| Compound | Symmetry | Functional | Unit cell volume [Å³] | Number of formula units Z |
|---|---|---|---|---|
| tetragonal PbSb<sub>2</sub>Te<sub>4</sub> | I-4m2 | SevenNet-0 (machine-learned potential) | 510.8 | 2 |